DFT results

ramsdellite TiO2
functional: GFN1-xTB (tight binding)
unit cell volume (12 atoms): 118.1 Å³
volume per atom: 9.839 Å³

B2 NiMn
functional: DFT (PBEsol)
unit cell volume: 23.63 Å³
number of formula units Z: 1

SrPd5 [P6/mmm]
functional: DFT (LDA)
unit cell volume: 105.5 Å³
number of formula units Z: 1

rock-salt LaSe
functional: DFT (PBE)
unit cell volume: 230.8 Å³
number of atoms in the cell: 8

SnSiO4 [Imm2]
functional: DFT (PBE)
unit cell volume: 517.7 Å³
number of formula units Z: 4
volume per atom: 21.57 Å³

tetragonal LaOCl [P4/nmm, No. 129]
functional: DFT (PBEsol)
unit cell volume: 113.3 Å³
number of atoms in the cell: 6
volume per atom: 18.89 Å³

4H-SiC [P63mc]
functional: rev-vdW-DF2
unit cell volume (Z = 4): 83.57 Å³
volume per atom: 10.45 Å³

monoclinic LiV3O8 [P21/m, No. 11]
functional: BEEF-vdW
unit cell volume (Z = 2): 284.9 Å³

trigonal Sb3TeAt7 [P3m1, No. 156]
functional: r2SCAN+rVV10
unit cell volume: 458.4 Å³
number of formula units Z: 1
volume per atom: 41.67 Å³

rhombohedral AgMnO3 [R-3, No. 148]
functional: r2SCAN+U
unit cell volume (hexagonal axes, 30 atoms): 336.0 Å³

tetragonal SiC3 [P-4m2, No. 115]
functional: DFT (PBE)
unit cell volume: 32.33 Å³
number of formula units Z: 1
volume per atom: 8.083 Å³

rhombohedral MoOS [R3m, No. 160]
functional: r2SCAN+rVV10
unit cell volume (hexagonal axes): 127.4 Å³
number of formula units Z: 3